Simulation summary

[r²SCAN+rVV10] P21/m HfTe3(001) on R-3m GaGeTe(0001): smallest cross-interface atomic separation = 3.89 Å, interfacial dipole = 0.331 eV